Reported measurements

By experiment, one obtains for SrRuO3 a Sommerfeld coefficient of 33 mJ/(mol K²).
By experiment, one obtains for LaMg2 a Sommerfeld coefficient of 12.69 mJ/(mol K²).
Measurements on CeIn3 (C/T far below Néel temperature) yield a Sommerfeld coefficient of 140 mJ/(mol K²).
Measurements on Fe (α) yield a Sommerfeld coefficient of 5.02 mJ/(mol K²).
Measurements on Pb yield a Sommerfeld coefficient of 3.1 mJ/(mol K²).
By experiment, one obtains for Ba(Fe0.92Co0.08)2As2 (normal state, annealed, lattice part subtracted using BaFe2As2) a Sommerfeld coefficient of 22 mJ/(mol K²).
By experiment, one obtains for ZrNi2Al (Heusler) a Sommerfeld coefficient of 13.668 mJ/(mol K²).
Measurements on Rb (body-centered cubic) yield a Sommerfeld coefficient of 2.52 mJ/(mol K²).
By experiment, one obtains for Ag (1 to 5 K) a Sommerfeld coefficient of 0.61 mJ/(mol K²).
Measurements on Co (2 to 18 K) yield a Sommerfeld coefficient of 5 mJ/(mol K²).
By experiment, one obtains for YbAlB4 (α, approximate, low-temperature Fermi liquid state) a Sommerfeld coefficient of 130.2 mJ/(mol K²).
By experiment, one obtains for Pd0.9903Ni0.0097 a Sommerfeld coefficient of 10.85 mJ/(mol K²).
By experiment, one obtains for YbFe4P12 (approximate, from C/T upturn below about 8 K) a Sommerfeld coefficient of 299 mJ/(mol K²).
By experiment, one obtains for NbN0.908 (prepared by powder nitridation) a Sommerfeld coefficient of 2.63 mJ/(mol K²).
Measurements on Ce2Sn5 (Ce2Sn5 type, high-temperature value, above magnetic transition, zero field) yield a Sommerfeld coefficient of 76.3 mJ/(mol K²).
Measurements on LaMg yield a Sommerfeld coefficient of 6.8 mJ/(mol K²).
Measurements on BaPtSi3 (I4mm, BaNiSn3 type) yield a Sommerfeld coefficient of 5.7 mJ/(mol K²).
By experiment, one obtains for Np a Sommerfeld coefficient of 14.2 mJ/(mol K²).
Measurements on Au yield a Sommerfeld coefficient of 0.71 mJ/(mol K²).
Measurements on Y0.8Ca0.2Ba2Cu3O7 (normal state, overdoped) yield a Sommerfeld coefficient of 25 mJ/(mol K²).
Measurements on Rh0.65Cu0.35 (Rh removed from surface) yield a Sommerfeld coefficient of 2.8 mJ/(mol K²).
By experiment, one obtains for TiSi2 (face-centred orthorhombic) a Sommerfeld coefficient of 3.36 mJ/(mol K²).